Simulation summary

orthorhombic Hf₂TaAlC₄ in Pmmm, orthorhombic by DFT (LDA) → volume of the conventional unit cell (Z = 1) 89.35 Å³
Ga2Al2PSb3 in Pmm2 by r2SCAN+D3(BJ) → volume of the conventional unit cell (8 atoms) 210.7 Å³
Mn2Sb2O5 in P-3m1 by rev-vdW-DF2 → volume of the conventional unit cell 122.9 Å³, number of atoms in the cell 9
rhombohedral Ta₂ZnC in R3m, rhombohedral by PET-OMat-S (machine-learned potential) → volume of the conventional unit cell (hexagonal axes, 12 atoms) 175.1 Å³, volume per atom 14.59 Å³
B19 TiPt in Pmma, orthorhombic by r2SCANh → volume of the conventional unit cell (4 atoms) 61.48 Å³
hexagonal Co₁₀CuPd in P6̄m2, hexagonal by DFT-PBEsol → volume of the conventional unit cell 130.7 Å³, number of formula units Z 1
monoclinic Sc₂WN₄ in P2₁/c, monoclinic by DFT-r2SCAN → volume of the conventional unit cell 623.8 Å³, number of formula units Z 8
rhombohedral CoRu₃ in R3̄m, rhombohedral by MACE-MPA-0 (machine-learned potential) → volume of the conventional unit cell (hexagonal axes, 12 atoms) 160.2 Å³
rhombohedral Sn₂GeS₆ in R3̄, rhombohedral by r2SCAN+rVV10 → volume of the conventional unit cell (hexagonal axes, 27 atoms) 591.5 Å³, volume per atom 21.91 Å³
HfTiPdCu in P4mm by DFT (LDA) → volume of the conventional unit cell (4 atoms) 61.10 Å³
orthorhombic HfGeO₄ in Pnc2, orthorhombic by DFT (LDA) (remark: doubtful: it relaxed to a cell whose proportions differ from the given one's by over 8%) → volume of the conventional unit cell (12 atoms) 118.9 Å³
orthorhombic CaPtSi₂ in Cmcm, orthorhombic by DFT-r2SCAN → volume of the conventional unit cell (32 atoms) 580.5 Å³